Formula, Symmetry, System, Method, Remark, Computed band gap [eV]
orthorhombic NiPr₂, "Pnma, orthorhombic", nonmagnetic calculation, r²SCAN, 4f levels left out, 0.00